Q: What does DFT-r2SCAN give for B6Cr2Mg (Immm, #71)?
A: The Drude plasma energy ħΩ_p is 3.02 eV, the rms band velocity at the Fermi level is 2.94 ×10⁵ m/s, the product of electrical resistivity ρ and carrier mean free path λ is 17.4 ×10⁻¹⁶ Ω m², the min. plasma freq. is 2.53 eV, the largest principal plasma frequency is 3.40 eV and the ρλ along the most favorable axis is 14.1 ×10⁻¹⁶ Ω m².